Calculated properties

Compound  Space group  Case  Method  Remark  Result
triclinic C10H7CuN7O  P-1, No. 2  -  r2SCAN+rVV10  -  electric field gradient Vzz at Cu -15.0 ×10²¹ V/m²; Cu-site field-gradient asymmetry parameter 0.25; size of the Cu NMR quadrupolar coupling CQ 80.0 MHz; highest pure quadrupole resonance frequency of copper 40.4 MHz; electric field gradient Vzz at O -14.1 ×10²¹ V/m²; O-site field-gradient asymmetry parameter 0.96
orthorhombic MoS8Ti2W  Pmm2, No. 25  -  rev-vdW-DF2  -  ΔEf -1.2 eV/atom
Ca2Cu3ZnSi4  P-4m2  -  r²SCAN  -  electric field gradient Vzz at Ca 1.54 ×10²¹ V/m²; Ca-site field-gradient asymmetry parameter 0.19; size of the Ca NMR quadrupolar coupling CQ 1.52 MHz; highest pure quadrupole resonance frequency of calcium 0.325 MHz; electric field gradient Vzz at Zn -1.87 ×10²¹ V/m²; Zn-site field-gradient asymmetry parameter 0.00
orthorhombic MnO8Pa2Pb  Cmmm, No. 65  -  r²SCAN  -  electron DOS effective mass 2.0 m0; NC (300 K) 7e+19 per cm³; energy difference from the first conduction band to the next with the same spin 0.84 eV; valence-band hole effective mass 0.86 m0; mdh* 2.0 m0; 300 K effective density of valence-band states NV 7.2e+19 per cm³
Sr2CaIn2As4  C2/m  holes  r2SCAN + SOC  The undoped crystal's own electrons and holes change the coefficient by 10 μV/K or more up to 10¹⁸ per cm³ at 600 K and up to 10¹⁹ at 900 K, and the second set's often at heavier doping and lower temperature too. Those values, of which some even have their sign reversed, hang on the gap, and on giving electrons and holes the same relaxation time. r2SCAN usually makes a gap too narrow. HSE06 gives these bands a gap of 0.73 eV  maximum PF/τ at 600 K with a Seebeck coefficient of at least 100 μV/K in magnitude 20 ×10¹⁰ W/(m K² s)
tetragonal Cl4Cs2Yb  I4/mmm, No. 139  P = 1.5 GPa  r²SCAN  without LO-TO splitting  maximum zone-center phonon frequency (no LO-TO splitting) 280 cm-1
monoclinic As2Cu  P21/c, No. 14  -  r²SCAN  -  electric field gradient Vzz at Cu 3.73 ×10²¹ V/m²; Cu-site field-gradient asymmetry parameter 0.44; size of the Cu NMR quadrupolar coupling CQ 19.8 MHz; highest pure quadrupole resonance frequency of copper 10.2 MHz
trigonal AlBaGa2Zn2  P-3m1, No. 164  in the unit cell of BaMgZn2Ga2  HSE  -  DOS near EF (about ±0.2 eV) 0.428 states/eV per atom